{"formula": "Hg2Mn3O8", "sg": "C2/m, No. 12", "case": "T = 300 K", "xc": "r2SCAN+U", "lattice thermal conductivity κ_L [W/(m·K)]": 5.4, "monoisotopic lattice thermal conductivity [W/(m·K)]": 5.4, "lattice contribution to the thermal conductivity with 100 nm grains [W/(m·K)]": 3.8, "lattice contribution to the thermal diffusivity [mm²/s]": 2.0, "C_V per unit volume [MJ/(m³ K)]": 2.66, "heat-capacity-weighted anharmonic phonon linewidth as a percentage of frequency": 1.5}
{"formula": "BeO4Zn3", "sg": "Pmn21, No. 31", "xc": "r2SCAN", "energy offset between the first and second valence bands [eV]": 0.00}
{"formula": "spinel FeRh2S4", "xc": "r2SCAN", "dν/dP of the highest-wavenumber mode [cm-1/GPa]": 3.0, "mode Grüneisen parameter of the highest-frequency phonon": 0.87, "γ_min for phonon modes with ω ≥ 50 cm-1": -0.2, "modulus of volume elasticity [GPa]": 105}
{"formula": "Nb2Ni4O9", "sg": "Pbcn, No. 60", "xc": "r2SCAN+U shifted to the HSE06 gap", "refractive index extrapolated to infinite wavelength": 2.20, "high-frequency dielectric constant": 4.85, "n(589 nm)": 2.27, "birefringence in the long-wavelength limit": 0.058, "Δn at 589 nm": 0.068, "V_d": 25}